Calculated properties

Crystal, Space group, Theory, Total spin moment [μB per formula unit]
Cu3YTe3, R-3, r2SCAN, 0.00